Within DFT (PBEsol), A15 V$_3$Pt is found to have a conventional cell volume of 107.2 Å³ and a number of formula units Z of 2.
Within r2SCAN+rVV10, Ag2NpI8 (C2/m) is found to have a conventional cell volume (22 atoms) of 914.1 Å³.
Within r2SCAN+rVV10, GeAsSe (Pnna) is found to have a conventional cell volume (24 atoms) of 616.8 Å³.
Within rev-vdW-DF2, manganese bromide (MnBr$_2$) (R-3m) (remark: not the ground state) is found to have a conventional cell volume (hexagonal axes, Z = 3) of 238.6 Å³.